First-principles data

Ag2Mo2O7 (space group P-1), holes; r2SCAN with spin–orbit coupling; highest power factor over relaxation time (300 K): 7.4 ×10¹⁰ W/(m K² s); highest power factor over relaxation time (600 K): 12 ×10¹⁰ W/(m K² s); highest power factor over relaxation time (900 K): 15 ×10¹⁰ W/(m K² s)
Y6MoO12 (space group R-3, no. 148), electron carriers; HSE06 with spin–orbit coupling (remark: The electrons are so heavy that they may hop rather than move in bands, which the calculation assumes); highest power factor over relaxation time (300 K): 4.8 ×10¹⁰ W/(m K² s); highest power factor over relaxation time (600 K): 3.5 ×10¹⁰ W/(m K² s); highest power factor over relaxation time (900 K): 3.1 ×10¹⁰ W/(m K² s)
anti-K2NiF4-type Ca4As2O, electron carriers; HSE06 with spin–orbit coupling; highest power factor over relaxation time (300 K): 2.8 ×10¹⁰ W/(m K² s); highest power factor over relaxation time (600 K): 7.0 ×10¹⁰ W/(m K² s); highest power factor over relaxation time (900 K): 15 ×10¹⁰ W/(m K² s)
SrHCl (strontium hydride chloride) (space group P4/nmm, no. 129), electron carriers; r2SCAN with spin–orbit coupling; highest power factor over relaxation time (300 K): 3.2 ×10¹⁰ W/(m K² s); highest power factor over relaxation time (600 K): 8.9 ×10¹⁰ W/(m K² s); highest power factor over relaxation time (900 K): 16 ×10¹⁰ W/(m K² s)
Cu2CdSiTe2Se2 (space group Fmm2, no. 42), hole transport; HSE06 with spin–orbit coupling; highest power factor over relaxation time (300 K): 14 ×10¹⁰ W/(m K² s); highest power factor over relaxation time (600 K): 39 ×10¹⁰ W/(m K² s); highest power factor over relaxation time (900 K): 62 ×10¹⁰ W/(m K² s)
TiO2 (titania) (space group Pnma, no. 62), hole transport; HSE06 with spin–orbit coupling; highest power factor over relaxation time (300 K): 19 ×10¹⁰ W/(m K² s); highest power factor over relaxation time (600 K): 35 ×10¹⁰ W/(m K² s); highest power factor over relaxation time (900 K): 43 ×10¹⁰ W/(m K² s)
Ba2MgBi2 (space group Ibam, no. 72), hole transport; HSE06 with spin–orbit coupling; highest power factor over relaxation time (300 K): 5.2 ×10¹⁰ W/(m K² s); highest power factor over relaxation time (600 K): 16 ×10¹⁰ W/(m K² s); highest power factor over relaxation time (900 K): 26 ×10¹⁰ W/(m K² s)
HfOSe (space group P2_13, no. 198), electron carriers; HSE06 with spin–orbit coupling; highest power factor over relaxation time (with a coefficient of at least 100 microvolt per K, 300 K): 16 ×10¹⁰ W/(m K² s)
TlPt2S3 (space group P-3m1, no. 164), hole transport; HSE06 with spin–orbit coupling; highest power factor over relaxation time (with a coefficient of at least 100 microvolt per K, 300 K): 20 ×10¹⁰ W/(m K² s)
MgHg3Se4 (space group I-42m, no. 121), electron carriers; HSE06 with spin–orbit coupling; highest power factor over relaxation time (300 K): 1.0 ×10¹⁰ W/(m K² s); highest power factor over relaxation time (600 K): 2.8 ×10¹⁰ W/(m K² s); highest power factor over relaxation time (900 K): 5.2 ×10¹⁰ W/(m K² s)
CaMg2ZnF8 (space group Cmmm), holes; r2SCAN with spin–orbit coupling; highest power factor over relaxation time (300 K): 29 ×10¹⁰ W/(m K² s); highest power factor over relaxation time (600 K): 32 ×10¹⁰ W/(m K² s); highest power factor over relaxation time (900 K): 32 ×10¹⁰ W/(m K² s)
V2MoO8 (space group Cmm2, no. 35), electron carriers; HSE06 with spin–orbit coupling; highest power factor over relaxation time (300 K): 8.3 ×10¹⁰ W/(m K² s); highest power factor over relaxation time (600 K): 22 ×10¹⁰ W/(m K² s); highest power factor over relaxation time (900 K): 31 ×10¹⁰ W/(m K² s)